Computed values

Formula & Symmetry & Method & Result \\
\hline
La3MgN & Pm-3m & r²SCAN+rVV10 & energy above hull 0.0 meV/atom; cohesive energy 4.59 eV/atom; states at Fermi level 0.85 per eV per atom; unenhanced Sommerfeld coefficient 10.05 mJ/(mol K²); density 5.49 g/cm³ \\
orthorhombic TmRhB$_4$ & Pbam, No. 55 & r²SCAN & energy above hull 0.0 meV/atom; states at Fermi level 0.22 per eV per atom; unenhanced Sommerfeld coefficient 3.06 mJ/(mol K²); density 8.77 g/cm³ \\
tetragonal CaY$_2$Mg$_5$ & I4/mmm, No. 139 & r²SCAN & energy above hull 51 meV/atom; cohesive energy 2.43 eV/atom; states at Fermi level 0.68 per eV per atom; unenhanced Sommerfeld coefficient 12.80 mJ/(mol K²); density 2.61 g/cm³ \\
orthorhombic In$_3$Ga$_{13}$ & Pmm2, No. 25 & r²SCAN & energy above hull 89 meV/atom; cohesive energy 2.67 eV/atom; states at Fermi level 0.37 per eV per atom; unenhanced Sommerfeld coefficient 14.1 mJ/(mol K²); density 6.52 g/cm³ \\
orthorhombic BaPtSn$_4$ & Cmcm, No. 63 & r²SCAN & energy above hull 92 meV/atom; cohesive energy 3.98 eV/atom; states at Fermi level 0.46 per eV per atom; unenhanced Sommerfeld coefficient 6.60 mJ/(mol K²); density 8.35 g/cm³; formation energy with spin-orbit coupling -0.508 eV/atom \\
orthorhombic SrCo$_5$As$_3$ & Cmcm, No. 63 & r²SCAN & energy above hull 62 meV/atom; cohesive energy 4.10 eV/atom; states at Fermi level 0.43 per eV per atom; unenhanced Sommerfeld coefficient 9.18 mJ/(mol K²); density 7.44 g/cm³ \\
hexagonal YPd$_6$Sb$_4$ & P$\bar{6}$m2, No. 187 & r²SCAN & energy above hull 83 meV/atom; cohesive energy 4.11 eV/atom; states at Fermi level 0.36 per eV per atom; unenhanced Sommerfeld coefficient 9.2 mJ/(mol K²); density 9.42 g/cm³; formation energy with spin-orbit coupling -0.571 eV/atom \\
monoclinic YPt$_2$Ge$_3$ & C2/m, No. 12 & r²SCAN & energy above hull 79 meV/atom; cohesive energy 5.23 eV/atom; states at Fermi level 0.26 per eV per atom; unenhanced Sommerfeld coefficient 3.60 mJ/(mol K²); density 10.56 g/cm³; formation energy with spin-orbit coupling -0.701 eV/atom \\
orthorhombic PtAu$_2$Al$_6$ & Immm, No. 71 & r²SCAN & energy above hull 0.0 meV/atom; cohesive energy 4.44 eV/atom; states at Fermi level 0.32 per eV per atom; unenhanced Sommerfeld coefficient 6.84 mJ/(mol K²); density 7.78 g/cm³; formation energy with spin-orbit coupling -0.691 eV/atom \\
monoclinic Sr$_5$AuP & P2$_1$/m, No. 11 & r²SCAN & energy above hull 42 meV/atom; cohesive energy 2.93 eV/atom; states at Fermi level 0.44 per eV per atom; unenhanced Sommerfeld coefficient 7.21 mJ/(mol K²); density 3.73 g/cm³; formation energy with spin-orbit coupling -0.673 eV/atom \\
YZnIn6 & P4/mmm & r²SCAN & energy above hull 92 meV/atom; cohesive energy 2.68 eV/atom; states at Fermi level 0.46 per eV per atom; unenhanced Sommerfeld coefficient 8.72 mJ/(mol K²); density 7.26 g/cm³ \\
rhombohedral Y$_2$Fe$_4$Co$_{13}$ & R3m, No. 160 & r²SCAN & energy above hull 62 meV/atom; cohesive energy 4.74 eV/atom; states at Fermi level 0.76 per eV per atom; unenhanced Sommerfeld coefficient 34.0 mJ/(mol K²); density 7.92 g/cm³ \\
monoclinic Na$_2$PaPuSe$_4$ & P2/m, No. 10 & r²SCAN+rVV10 & energy above hull 24 meV/atom; cohesive energy 4.59 eV/atom; states at Fermi level 0.41 per eV per atom; unenhanced Sommerfeld coefficient 7.68 mJ/(mol K²); density 6.66 g/cm³; formation energy with spin-orbit coupling -1.625 eV/atom \\
Sr4PtN & C2/c & r²SCAN & energy above hull 108 meV/atom; cohesive energy 3.53 eV/atom; states at Fermi level 0.48 per eV per atom; unenhanced Sommerfeld coefficient 6.78 mJ/(mol K²); density 5.13 g/cm³; formation energy with spin-orbit coupling -0.570 eV/atom \\
orthorhombic V$_2$CrPd$_6$ & Fmmm, No. 69 & r²SCAN & energy above hull 15 meV/atom; cohesive energy 4.41 eV/atom; states at Fermi level 0.67 per eV per atom; unenhanced Sommerfeld coefficient 14.13 mJ/(mol K²); density 10.02 g/cm³ \\
orthorhombic Pt$_3$Cu$_3$In$_2$ & Pmmm, No. 47 & r²SCAN & energy above hull 58 meV/atom; cohesive energy 4.52 eV/atom; states at Fermi level 0.24 per eV per atom; unenhanced Sommerfeld coefficient 4.64 mJ/(mol K²); density 13.86 g/cm³; formation energy with spin-orbit coupling -0.312 eV/atom \\
SrPdAg3 & P21/m & r²SCAN & energy above hull 68 meV/atom; cohesive energy 3.15 eV/atom; states at Fermi level 0.30 per eV per atom; unenhanced Sommerfeld coefficient 3.55 mJ/(mol K²); density 8.12 g/cm³ \\
hexagonal LaNiPd & P$\bar{6}$m2, No. 187 & r²SCAN & energy above hull 99 meV/atom; cohesive energy 4.74 eV/atom; states at Fermi level 0.96 per eV per atom; unenhanced Sommerfeld coefficient 6.81 mJ/(mol K²); density 8.01 g/cm³ \\
orthorhombic MoCo$_2$Ir & Amm2, No. 38 & r²SCAN & energy above hull 107 meV/atom; cohesive energy 5.61 eV/atom; states at Fermi level 0.54 per eV per atom; unenhanced Sommerfeld coefficient 5.08 mJ/(mol K²); density 13.26 g/cm³; formation energy with spin-orbit coupling -0.066 eV/atom \\
FePd5Ag2 & I4/mmm & r²SCAN & energy above hull 13 meV/atom; cohesive energy 3.97 eV/atom; states at Fermi level 0.54 per eV per atom; unenhanced Sommerfeld coefficient 10.16 mJ/(mol K²); density 10.96 g/cm³ \\
monoclinic Ca$_2$In$_7$Sn$_2$ & C2/m, No. 12 & r²SCAN & energy above hull 86 meV/atom; cohesive energy 2.74 eV/atom; states at Fermi level 0.42 per eV per atom; unenhanced Sommerfeld coefficient 11.0 mJ/(mol K²); density 6.17 g/cm³; formation energy with spin-orbit coupling -0.240 eV/atom \\
hexagonal Ca$_3$AgAl$_3$Sn$_2$ & P$\bar{6}$2m, No. 189 & r²SCAN & energy above hull 12 meV/atom; cohesive energy 3.42 eV/atom; states at Fermi level 0.22 per eV per atom; unenhanced Sommerfeld coefficient 4.77 mJ/(mol K²); density 4.31 g/cm³; formation energy with spin-orbit coupling -0.491 eV/atom \\
monoclinic CoPtSe$_4$ & P2/m, No. 10 & r²SCAN+rVV10 & energy above hull 23 meV/atom; cohesive energy 4.03 eV/atom; states at Fermi level 0.24 per eV per atom; unenhanced Sommerfeld coefficient 3.42 mJ/(mol K²); density 8.29 g/cm³; formation energy with spin-orbit coupling -0.377 eV/atom \\
orthorhombic Ta$_3$Rh$_2$Pt$_3$ & Immm, No. 71 & r²SCAN & energy above hull 53 meV/atom; cohesive energy 7.14 eV/atom; states at Fermi level 0.60 per eV per atom; unenhanced Sommerfeld coefficient 11.36 mJ/(mol K²); density 17.75 g/cm³; formation energy with spin-orbit coupling -0.661 eV/atom \\
monoclinic Sc$_3$Ru$_2$Si$_4$ & C2/m, No. 12 & r²SCAN & energy above hull 46 meV/atom; cohesive energy 5.69 eV/atom; states at Fermi level 0.48 per eV per atom; unenhanced Sommerfeld coefficient 10.17 mJ/(mol K²); density 5.02 g/cm³ \\
hexagonal Ir$_6$Sn$_5$B$_2$ & P$\bar{6}$2m, No. 189 & r²SCAN & energy above hull 0.0 meV/atom; cohesive energy 5.80 eV/atom; states at Fermi level 0.19 per eV per atom; unenhanced Sommerfeld coefficient 5.9 mJ/(mol K²); density 13.69 g/cm³; formation energy with spin-orbit coupling -0.276 eV/atom \\
monoclinic Tl$_2$CrUSe$_4$ & P2/m, No. 10 & r²SCAN+rVV10 & energy above hull 60 meV/atom; cohesive energy 4.07 eV/atom; states at Fermi level 0.29 per eV per atom; unenhanced Sommerfeld coefficient 5.44 mJ/(mol K²); density 7.90 g/cm³; formation energy with spin-orbit coupling -0.874 eV/atom \\
monoclinic Y$_2$FeC$_2$ & C2/m, No. 12 & r²SCAN & energy above hull 28 meV/atom; cohesive energy 5.97 eV/atom; states at Fermi level 0.46 per eV per atom; unenhanced Sommerfeld coefficient 5.45 mJ/(mol K²); density 5.34 g/cm³ \\
orthorhombic RhGa$_2$Sn & Cmcm, No. 63 & r²SCAN & energy above hull 103 meV/atom; cohesive energy 3.93 eV/atom; states at Fermi level 0.29 per eV per atom; unenhanced Sommerfeld coefficient 2.72 mJ/(mol K²); density 8.54 g/cm³; formation energy with spin-orbit coupling -0.327 eV/atom \\
orthorhombic Y$_2$Ir$_3$Si$_5$ & Ibam, No. 72 & r²SCAN & energy above hull 0.0 meV/atom; cohesive energy 6.34 eV/atom; states at Fermi level 0.33 per eV per atom; unenhanced Sommerfeld coefficient 7.7 mJ/(mol K²); density 9.00 g/cm³; formation energy with spin-orbit coupling -1.039 eV/atom \\
orthorhombic Sr$_3$Ni$_2$Zn$_9$ & Immm, No. 71 & r²SCAN & energy above hull 69 meV/atom; cohesive energy 2.19 eV/atom; states at Fermi level 0.50 per eV per atom; unenhanced Sommerfeld coefficient 16.5 mJ/(mol K²); density 5.93 g/cm³ \\
tetragonal Hf$_4$AlGe & P4/mcc, No. 124 & r²SCAN & energy above hull 23 meV/atom; cohesive energy 6.00 eV/atom; states at Fermi level 0.62 per eV per atom; unenhanced Sommerfeld coefficient 8.76 mJ/(mol K²); density 11.43 g/cm³; formation energy with spin-orbit coupling -0.519 eV/atom \\